First-principles data

r2SCAN+rVV10 gives Ga-site Li in Ca-Ga-Al compound Ca₂GaAl₂ [C2/m, monoclinic] (1 in 6) a mean density of states in a window of roughly ±0.4 eV centred on EF of 0.475 states/eV per atom. DFT (r2SCAN) predicts that InPS₄ [I4̄, tetragonal] has an electron occupation of the 5s subshell per indium atom of 1.0, a mean energy of the filled indium 5s states measured from the valence band edge of -6.05 eV, an electron occupation of the 5p subshell per indium atom of 1.5, an electron occupation of the 3p subshell per phosphorus atom of 2.8, an electron occupation of the 3p subshell per sulfur atom of 4.5 and a mean energy of the filled sulfur 3p states measured from the valence band edge of -2.26 eV. DFT (r2SCAN) predicts that α-cristobalite GeO₂ [P4₁2₁2, tetragonal] has a Fröhlich polaron constant α of conduction electrons of 1.68, an electron polaron binding energy Ep of 119 meV, an electron polaron effective mass of 0.62 mₑ, a hole Fröhlich coupling constant of 4.40, a hole polaron stabilization energy of 325 meV and a polaron mass for holes of 9.1 mₑ. DFT (r2SCAN) gives PbSn₂ZnSe₂S₂ [Cm, monoclinic] a calculated density of 5.580 g/cm^3, an average nearest-neighbor distance ⟨dNN⟩ of 2.545 Å, an a of 15.74 Å, a b lattice parameter of 4.062 Å, a lattice parameter c of 7.089 Å and a β (conventional cell) of 106.1 °.